First-principles data

r²SCAN run on orthorhombic Mn5Si in Amm2, #38 finished: local magnetic moment on Si = -0.05 Bohr magnetons
r²SCAN run on monoclinic Co2Zr2Ge2C in C2/m, #12 finished: local magnetic moment on Zr = 0.07 Bohr magnetons, local magnetic moment on Co = 0.88 Bohr magnetons
r2SCAN+U+rVV10 run on triclinic C6H12MnO14P2 in P-1, #2 finished: local magnetic moment on Mn = 4.23 Bohr magnetons
r2SCAN+U run on monoclinic VP4O12 in C2/c, #15 finished: local magnetic moment on V = 0.83 Bohr magnetons
r²SCAN run on tetragonal Al2GaCa5 in I4/mcm, #140 finished: local magnetic moment on Ga = -0.08 Bohr magnetons
r²SCAN run on FePd15Sn4 in P4/mmm finished: local magnetic moment on Fe = 3.64 Bohr magnetons
r²SCAN run on monoclinic RuZrCa2O6 in P21/c, #14 finished: local magnetic moment on Ru = 1.16 Bohr magnetons
r²SCAN run on trigonal Li3CmAs2 in P-3m1, #164 finished: μCm = 6.82 Bohr magnetons, local magnetic moment on As = -0.04 Bohr magnetons
r2SCAN+rVV10 run on monoclinic Pu2UK2S6 in C2/m, #12 finished: local magnetic moment on U = 1.96 Bohr magnetons, local magnetic moment on Pu = 4.70 Bohr magnetons
r2SCAN+rVV10 run on Ba8Au3Zn in R-3m finished: local magnetic moment on Zn = -0.12 Bohr magnetons
r²SCAN run on cubic Pu3CdK4O12 in Im-3m, #229 finished: local magnetic moment on Pu = 1.96 Bohr magnetons
r2SCAN+rVV10 run on triclinic Cu(C2SO4F3)2·4H2O in P-1, #2 finished: local magnetic moment on Cu = 0.72 Bohr magnetons
r²SCAN run on orthorhombic RhYLa2 in Pnma, #62 finished: local magnetic moment on La = 0.05 Bohr magnetons, local magnetic moment on Y = 0.06 Bohr magnetons
r2SCAN+U+rVV10 run on rhombohedral Co2CeCsBr8 in R-3, #148 finished: local magnetic moment on Ce = 1.04 Bohr magnetons, local magnetic moment on Co = 2.57 Bohr magnetons
r²SCAN run on Ba9Ga4 in I4/m finished: local magnetic moment on Ga = 0.16 Bohr magnetons
r²SCAN run on tetragonal InZnTiZr in P4mm, #99 finished: local magnetic moment on Zr = 0.09 Bohr magnetons, local magnetic moment on Ti = 0.86 Bohr magnetons